Computed values

Compound  Symmetry  Theory  Result
HgCd4Se2Te3  Imm2, no. 44  r2SCAN0  unit cell volume (20 atoms) 642.5 Å³
CsCl-type ZnTb  -  r2SCAN  unit-cell volume (2 atoms) 45.16 Å³
Hg4SnSe2Te3  R3m, no. 160  PBEsol  unit cell volume (hexagonal axes) 778.2 Å³; number of formula units Z 3; volume per atom 25.94 Å³
Cd3N2  C2/m  r2SCAN  volume of the unit cell 454.1 Å³; number of atoms in the cell 30; volume per atom 15.14 Å³
magnesium mercury oxide Mg2HgO3  C2/m, no. 12  rev-vdW-DF2  unit cell volume 273.7 Å³; number of atoms in the cell 24
KGeH2F8  P-1, no. 2  r2SCAN  volume of the unit cell 160.0 Å³; number of atoms in the cell 12
Sr2Ni2In3Sn3 intermetallic  C2, no. 5  HSE06  cell volume V 487.9 Å³; number of formula units Z 2
Sc8OsIn23 intermetallic  P4/mmm, no. 123  r2SCAN  unit cell volume 705.0 Å³; number of formula units Z 1
NiZn intermetallic  R-3m, no. 166  PBE  unit cell volume (hexagonal axes, Z = 3) 73.38 Å³; volume per atom 12.23 Å³
cesium manganese sulfide Cs2Mn3S4  Ibam, no. 72  r2SCAN+rVV10  unit-cell volume (36 atoms) 927.7 Å³
CoSn intermetallic  P2_1/m, no. 11  PET-OMat-S (machine-learned potential)  volume of the conventional unit cell 65.93 Å³; number of atoms in the cell 4; volume per atom 16.48 Å³
SrSiVBiO8  P3, no. 143  r2SCAN  unit cell volume 159.8 Å³; number of atoms in the cell 12
indium gallium antimonide InGa3Sb4  P-43m, no. 215  HSE06+D3  unit cell volume 231.9 Å³; number of atoms in the cell 8
BeAl2O4  Pnma  r2SCAN+rVV10  unit-cell volume 226.5 Å³; number of formula units Z 4
Li2In3Sn2Pb intermetallic  Pmmm, no. 47  PW91  volume of the unit cell (Z = 1) 204.5 Å³
CrFe7Al4 intermetallic  P-3m1, no. 164  r2SCAN  unit-cell volume 147.4 Å³; number of atoms in the cell 12
Y3CF5  P-62m  PET-OMAD-S (machine-learned potential)  volume of the unit cell (9 atoms) 127.7 Å³; volume per atom 14.19 Å³
cesium yttrium manganese chloride CsYMnCl6  P312, no. 149  r2SCAN+U+rVV10  unit-cell volume 299.7 Å³; number of atoms in the cell 9
CdRb2F2Cl2  I4/mmm, no. 139  HSE06  unit cell volume (14 atoms) 342.2 Å³
AlCu intermetallic  P-6m2, no. 187  AM05  cell volume (Z = 1) 26.46 Å³
Cd4S3Te  Cm, no. 8  N12  volume of the conventional unit cell (16 atoms) 432.9 Å³
magnesium zirconium nitride MgZr3N  Pm-3m, no. 221  r2SCAN  unit cell volume 92.25 Å³; number of formula units Z 1
SnC  R-3  r2SCAN+rVV10  unit cell volume (hexagonal axes, 144 atoms) 2717 Å³
Zr3Co8Au intermetallic  P3m1, no. 156  r2SCAN  volume of the unit cell (12 atoms) 164.5 Å³